DFT (r2SCAN) gives Sc2RhIr (Fm-3m) a Sc–Ir nearest-neighbor distance of 2.78 Å and a Sc–Rh nearest-neighbor distance of 2.78 Å.
DFT (r2SCAN) predicts that DyPtF7 (P21/c, monoclinic) has a Pt–F nearest-neighbor distance of 1.93 Å and a Dy–F nearest-neighbor distance of 2.16 Å.
DFT (r2SCAN) gives Ba2SrCaAg (P4/mmm, tetragonal) a Ca–Ag nearest-neighbor distance of 3.03 Å, a Ba–Ag nearest-neighbor distance of 3.26 Å and a Ba–Sr nearest-neighbor distance of 4.46 Å.
DFT (r2SCAN) predicts that Sr2MnTe2F2 (P-4m2, tetragonal) has a Sr–F nearest-neighbor distance of 2.51 Å and a Mn–Te nearest-neighbor distance of 2.72 Å.
r2SCAN+rVV10 gives Ba2Mg2Sb2O (P63/mmc) a Mg–O nearest-neighbor distance of 1.96 Å, a Ba–O nearest-neighbor distance of 2.76 Å, a Mg–Sb nearest-neighbor distance of 2.87 Å and a Ba–Sb nearest-neighbor distance of 3.55 Å.
DFT (r2SCAN) predicts that SrCu4Zn8 (I4/mmm) has a shortest Cu–Cu bond length of 2.45 Å, a Cu–Zn nearest-neighbor distance of 2.54 Å, a shortest Zn–Zn bond length of 2.61 Å and a Sr–Zn nearest-neighbor distance of 3.13 Å.
DFT (r2SCAN) gives Hf2Pd3In (Cmmm, orthorhombic) a Hf–Pd nearest-neighbor distance of 2.74 Å and a Pd–In nearest-neighbor distance of 2.85 Å.
DFT (r2SCAN) gives YTa3O9 (Pnma, orthorhombic) a Ta–O nearest-neighbor distance of 1.93 Å and an Y–O nearest-neighbor distance of 2.36 Å.
r2SCAN+U gives MgMnSnF6 (P312) a Mg–F nearest-neighbor distance of 1.99 Å, a Mn–F nearest-neighbor distance of 2.12 Å and a Sn–F nearest-neighbor distance of 2.42 Å.
DFT (r2SCAN) gives TaRu3Si2 (P4/mmm, tetragonal) a Ru–Si nearest-neighbor distance of 2.48 Å and a Ta–Ru nearest-neighbor distance of 2.78 Å.
r2SCAN+rVV10 predicts that FrCeCdSe3 (Cmcm, orthorhombic) has a Cd–Se nearest-neighbor distance of 2.61 Å, a Ce–Se nearest-neighbor distance of 3.00 Å and a Fr–Se nearest-neighbor distance of 3.68 Å.
DFT (r2SCAN) gives W2NiRh (Pmm2) a W–Ni nearest-neighbor distance of 2.65 Å and a W–Rh nearest-neighbor distance of 2.66 Å.
r2SCAN+U predicts that Rb2Co(SO4)2·6H2O (P21/c, monoclinic) has a H–O nearest-neighbor distance of 0.98 Å, a S–O nearest-neighbor distance of 1.48 Å, a Co–O nearest-neighbor distance of 2.06 Å and a Rb–O nearest-neighbor distance of 2.86 Å.
r2SCAN+rVV10 gives Fr6I5Br (C2/m, monoclinic) a Fr–Br nearest-neighbor distance of 3.74 Å and a Fr–I nearest-neighbor distance of 3.87 Å.
DFT (r2SCAN) gives Sr3NiGa10 (Pmmm, orthorhombic) a shortest Ga–Ga bond length of 2.48 Å, a Ni–Ga nearest-neighbor distance of 2.51 Å and a Sr–Ga nearest-neighbor distance of 3.28 Å.
DFT (r2SCAN) predicts that MgNiIrIn (F-43m, cubic) has a Mg–Ir nearest-neighbor distance of 2.71 Å, a Mg–Ni nearest-neighbor distance of 2.71 Å and a Ni–In nearest-neighbor distance of 2.71 Å.